Simulation summary

1. ZnCaOS (Cmc21), at 600 K: r2SCAN median phonon mean free path for heat conduction 17 nm, median vg (heat carriers) 2.8 km/s, median phonon scattering time for heat-carrying modes 6.0 ps
2. alpha-Y2Si2O7 (P-1), (010) surface, ending in O (out of 3 O) over O, 2 O (out of 3 O) and Si, from the bulk band edges: r2SCAN surface ionization potential 7.57 eV
3. MgCaBaP2 (Cmc21): HSE06 + SOC undoped electrical conductivity over relaxation time along the a axis at 900 K 0.0016 ×10¹⁸ per Ω m s, intrinsic b-axis conductivity per unit relaxation time (σb/τ) at T = 900 K 0.00035 ×10¹⁸ per Ω m s, σcc/τ at zero doping and T = 900 K 0.0012 ×10¹⁸ per Ω m s
4. glassy (Ta2O5)0.535(La2O3)0.219(SiO2)0.246: r²SCAN+rVV10 (remark: a learned potential made the glass) mass density (ρ) 6.842 g cm⁻³, E 84.681 GPa, average coordination number of the cations 5.868, average bond length d_avg 2.107 Å, ΔEf -3.222 eV/atom